{"formula": "LaYScAlO6", "sg": "Pc", "xc": "evGW0 from r2SCAN", "minimum vertical QP gap in eigenvalue-only self-consistent GW with fixed W (evGW0) [eV]": 8.09}
{"formula": "Ga2Se5", "sg": "Pnn2, no. 34", "xc": "evGW0 from r2SCAN", "minimum vertical QP gap in eigenvalue-only self-consistent GW with fixed W (evGW0) [eV]": 2.26}